compound & symmetry & method & remark & formation enthalpy [eV per atom] \\
\hline
TaCrB$_{4}$ (tantalum chromium boride) & No. 191 & DFT-r2SCAN & - & -0.56 \\
C$_{2}$HCuN$_{4}$O$_{2}$ & No. 19 & r2SCAN+rVV10 & - & 0.00 \\
ordered LuI$_{0.5}$Br$_{2.5}$ & No. 5 & DFT-r2SCAN & - & -1.98 \\
Cs$_{2}$HfGe$_{3}$O$_{9}$ & No. 176 & DFT-r2SCAN & - & -2.34 \\
ScInS$_{2}$ (scandium indium sulfide) & No. 160 & DFT-r2SCAN & - & -1.49 \\
Zr-Ag compound Zr$_{3}$Ag & No. 225 & r2SCAN+rVV10 & - & 0.15 \\
Cs$_{2}$TeS$_{4}$ & No. 12 & r2SCAN+rVV10 & - & -0.79 \\
Zr$_{2}$TiPdSi$_{4}$ (zirconium titanium palladium silicide) & No. 6 & rMS-RPBEl & doubtful: it includes the strain energy of another functional's geometry & -0.64 \\
C$_{11}$H$_{10}$O$_{4}$ & No. 2 & r2SCAN+rVV10 & - & -0.29 \\
K$_{4}$Hf$_{5}$O$_{12}$ (potassium hafnium oxide) & No. 164 & DFT-r2SCAN & - & -3.24 \\
FeSbTe & Pmn21 & DFT-r2SCAN & - & -0.01 \\
Cs$_{3}$PuBr$_{7}$ (cesium plutonium bromide) & No. 8 & r2SCAN+rVV10 & - & -1.86 \\